First-principles data

Calculations on orthorhombic CGe5Sn2 (space group Cmm2) with PBEsol yield a density of states within about 0.2 eV of the Fermi level of 0.151 states/eV per atom.
Calculations on rhombohedral AsB2N (space group R3m) (at the lattice parameters of B2NP) with PBEsol yield a density of states within about 0.2 eV of the Fermi level of 0.075 states/eV per atom.
With PBEsol, we obtain for rhombohedral ordered GaP0.5Sb0.5 (space group R3m) (+2.4% uniaxial deformation along [0001]) a density of states within about 0.2 eV of the Fermi level of 0.051 states/eV per atom, an energy relative to the unstrained cell of 5.193 meV/atom and a uniaxial stress, positive in tension of 2.841 GPa.
With r²SCAN, we obtain for orthorhombic ordered Al0.5Ga0.5Pd (space group Cmcm) (at the lattice parameters of MgPd2Ga) a density of states within about 0.2 eV of the Fermi level of 0.323 states/eV per atom.
Calculations on orthorhombic N2NbZr (space group Pmma) (at the lattice parameters of TaNbN2) with HSE06 yield a density of states within about 0.2 eV of the Fermi level of 0.288 states/eV per atom.
With PBEsol, we obtain for monoclinic Al4CuMg (space group C2/m) (at the lattice parameters of MgAgAl4) a density of states within about 0.2 eV of the Fermi level of 0.390 states/eV per atom.
With HSE12, we obtain for Co5PtCu (space group I4mm) (+0.75% shear strain between [110] and [001]) (remark: doubtful: the cells may be in different spin or electronic states, so their differences needn't come from the stated change) a density of states within about 0.2 eV of the Fermi level of 0.254 states/eV per atom, a spin polarisation near the Fermi level of -19.56 % and a largest spin moment on one atom of 2.313 μB.
Calculations on tetragonal C2HfNb (space group P4/mmm) with vdW-DF-C09 yield a density of states within about 0.2 eV of the Fermi level of 0.298 states/eV per atom and a mean Fermi velocity of 7.057 10⁵ m/s.
With PBEsol, we obtain for tetragonal N2NbTi (space group P4/mmm) (ε_biax = -1.6% in the (001) plane) a density of states within about 0.2 eV of the Fermi level of 0.443 states/eV per atom, a mean Fermi velocity of 7.986 10⁵ m/s and a mean in-plane stress, positive in tension of -12.67 GPa.
With r²SCAN, we obtain for antiperovskite CSnY3 a density of states within about 0.2 eV of the Fermi level of 0.431 states/eV per atom.
With HSE06+D3(BJ), we obtain for 3R-tantalum diselenide (space group R3m) (at p = 8 GPa) a density of states within about 0.2 eV of the Fermi level of 0.570 states/eV per atom and a mean Fermi velocity of 3.960 10⁵ m/s.
With HSE06, we obtain for InAl4N3As2 (space group R3m) a density of states within about 0.2 eV of the Fermi level of 0.072 states/eV per atom.